r2SCAN predicts that VMnMgO₄ in #74 has a volumetric mass density of 4.28 g cm⁻³, an energy relative to competing phases of -3 meV atom⁻¹ and a cohesive energy (E_coh) of 5.57 eV per atom. r2SCAN+rVV10 predicts that BiPbAs in #156 has a volumetric mass density of 9.04 g cm⁻³, an energy relative to competing phases of 12 meV atom⁻¹, a cohesive energy (E_coh) of 2.96 eV per atom and a density of states at the Fermi level of 0.127 per eV per atom. r2SCAN predicts that Bi₂Rh in #205 has a volumetric mass density of 11.67 g cm⁻³, an energy relative to competing phases of 106 meV atom⁻¹, a cohesive energy (E_coh) of 3.45 eV per atom and a density of states at the Fermi level of 0.83 per eV per atom. In experiments on Bi2Rh (α, P21/c), the density is 12.06 g/cm³ (powder, 293 K, annealed at 250 C, immersion in CCl4). PBE gives Ir₂VMg in #225 a volumetric mass density of 13.27 g cm⁻³, a cohesive energy (E_coh) of 5.77 eV per atom and a density of states at the Fermi level of 1.27 per eV per atom. PBE gives V₁₁MgH₈ in #123 a volumetric mass density of 5.29 g cm⁻³, an energy relative to competing phases of 103 meV atom⁻¹, a cohesive energy (E_coh) of 4.00 eV per atom and a density of states at the Fermi level of 0.54 per eV per atom. r2SCAN+rVV10 gives Cs2Zn3TeS3 in Cc a volumetric mass density of 4.60 g cm⁻³, an energy relative to competing phases of 27 meV atom⁻¹ and a cohesive energy (E_coh) of 3.12 eV per atom. r2SCAN+U predicts that PtCoK₂F₆ in #83 has a volumetric mass density of 5.04 g cm⁻³ and an energy relative to competing phases of 195 meV atom⁻¹. r2SCAN+rVV10 gives AlTlAs₂O₆ in #4 a volumetric mass density of 4.30 g cm⁻³, an energy relative to competing phases of 90 meV atom⁻¹ and a cohesive energy (E_coh) of 4.66 eV per atom.